First-principles data

LiRu3O8 (P21/c) by DFT (r2SCAN) -> energy above the convex hull 0.0 meV/atom, cohesive energy per atom 4.83 eV atom⁻¹, mass density 5.75 g/cm³
InPbBr2F (Pmmn) by r2SCAN+rVV10 -> energy above the convex hull 80 meV/atom, cohesive energy per atom 3.27 eV atom⁻¹, mass density 5.80 g/cm³, formation energy per atom including spin-orbit coupling -1.282 eV atom⁻¹
Cs4GeBr6 (R-3c) by r2SCAN+rVV10 -> energy above the convex hull 18 meV/atom, cohesive energy per atom 3.13 eV atom⁻¹, mass density 4.07 g/cm³
RuFeTiSi (F-43m) by DFT (r2SCAN) -> energy above the convex hull 39 meV/atom, cohesive energy per atom 5.79 eV atom⁻¹, mass density 7.84 g/cm³
RbLiHgS2 (I-4m2) by r2SCAN+rVV10 -> energy above the convex hull 0.0 meV/atom, cohesive energy per atom 2.90 eV atom⁻¹, mass density 4.99 g/cm³, formation energy per atom including spin-orbit coupling -1.036 eV atom⁻¹
W2CoLa2Ba2O12 (R-3m) by r2SCAN+U -> energy above the convex hull 25 meV/atom, mass density 7.63 g/cm³
KNaBeI4 (P21/m) by r2SCAN+rVV10 -> energy above the convex hull 15 meV/atom, cohesive energy per atom 2.85 eV atom⁻¹, mass density 3.86 g/cm³, formation energy per atom including spin-orbit coupling -1.158 eV atom⁻¹
Pu3MnBa4O12 (Fmm2) by DFT (r2SCAN) -> energy above the convex hull 75 meV/atom, cohesive energy per atom 5.85 eV atom⁻¹, mass density 7.99 g/cm³, formation energy per atom including spin-orbit coupling -3.131 eV atom⁻¹
ordered Cd0.5Zn0.5Se2C2N2 (I-4) by DFT (r2SCAN) -> energy above the convex hull 346 meV/atom, cohesive energy per atom 4.34 eV atom⁻¹, mass density 3.21 g/cm³ [experiment: density = 3.338 g/cm³ (tetragonal, single crystal, X-ray density)]
C10H14O2 (Cc) by r2SCAN+rVV10 -> energy above the convex hull 145 meV/atom, cohesive energy per atom 4.67 eV atom⁻¹, mass density 1.31 g/cm³
Pd3Ta2S8 (Pbam) by DFT (r2SCAN) -> energy above the convex hull 0.0 meV/atom, cohesive energy per atom 4.82 eV atom⁻¹, mass density 5.74 g/cm³, formation energy per atom including spin-orbit coupling -0.830 eV atom⁻¹
PaMnCl6 (P-31m) by r2SCAN+U+rVV10 -> energy above the convex hull 88 meV/atom, mass density 3.63 g/cm³, formation energy per atom including spin-orbit coupling -1.902 eV atom⁻¹
Na2Bi8Se13 (C2/m) by r2SCAN+rVV10 -> energy above the convex hull 18 meV/atom, cohesive energy per atom 3.08 eV atom⁻¹, mass density 6.90 g/cm³, formation energy per atom including spin-orbit coupling -0.474 eV atom⁻¹
Ag3CeBr7 (Cm) by r2SCAN+rVV10 -> energy above the convex hull 79 meV/atom, cohesive energy per atom 3.17 eV atom⁻¹, mass density 4.87 g/cm³
Cs2LiAmI6 (Fm-3m) by r2SCAN+rVV10 -> energy above the convex hull 9 meV/atom, cohesive energy per atom 3.00 eV atom⁻¹, mass density 4.96 g/cm³, formation energy per atom including spin-orbit coupling -1.549 eV atom⁻¹
PuNa2Br5 (Cmcm) by r2SCAN+U -> energy above the convex hull 43 meV/atom, mass density 3.90 g/cm³